Simulation summary

* CuIr2 (P-3m1): HSE06 hybrid DFT elastic-constant Debye temperature TD 385.6 K
* ordered Hg0.25Zn0.75S (Pmn2_1): r2SCAN meta-GGA elastic tensor component C44 24.4 GPa, elastic tensor component C55 24.5 GPa, elastic tensor component C66 27.4 GPa
* Ti3O5(SO3) (P1): r2SCAN+U convex hull distance ΔE_hull 128 meV atom⁻¹, mass per unit volume 3.26 g/cm³
* CaMg2(PO4)2 (P-3), at 600 K: r2SCAN meta-GGA cubic anharmonic force as a percentage of the harmonic force at classical thermal displacements 20
* K3GdV2O8 (P2_1/m): r2SCAN meta-GGA minimum V–O interatomic distance 1.67 Å, minimum Gd–O interatomic distance 2.29 Å, minimum K–O interatomic distance 2.55 Å
* Nd2Cu3O6 (C2/m): r2SCAN+U mass per unit volume 6.96 g/cm³, ΔE vs. competing phases 46 meV atom⁻¹
* Pb2PaMoO6 (C2/m): r2SCAN+U Mo-site μ_spin magnitude (incl. SOC) 1.75 μ_B
* MgCo8Ru3 (P-3m1): DFT (PBEsol) largest local moment 1.56 μ_B, magnetization 0.00 T, magnitude of the spin polarisation P at the Fermi energy 0.00 %, min(E_non-FM) − EFM -12 meV per magnetic atom
* Sr2LaGaS5 (I4/mcm): r2SCAN meta-GGA cell volume per atom 23.3 Å^3/atom
* Eu(ClO4)3 (P6_3/m), (11-20) slab, terminated by O over 2 O, half a layer of Cl2O2, 2 O, Cl, 2 O and Cl: r2SCAN meta-GGA change in distance of the outermost O atoms from the slab midplane on relaxation -0.06 Å
* Ca7Pt4Sn13 (P4/m): r2SCAN meta-GGA minimum Pt–Sn interatomic distance 2.65 Å, nearest-neighbour spacing d(Sn–Sn) 2.82 Å, minimum Ca–Sn interatomic distance 3.21 Å
* LuIrSi (Pnma): HSE06 with spin–orbit coupling thermoelectric power of the undoped crystal parallel to the a axis at 300 K -35 μV K⁻¹, thermoelectric power of the undoped crystal parallel to the a axis at 600 K -62 μV K⁻¹, thermoelectric power of the undoped crystal parallel to the a axis at 900 K -77 μV K⁻¹, undoped thermopower at 300 K with ∇T along b -16 μV K⁻¹, undoped thermopower at 600 K with ∇T along b -29 μV K⁻¹, undoped thermopower at 900 K with ∇T along b -35 μV K⁻¹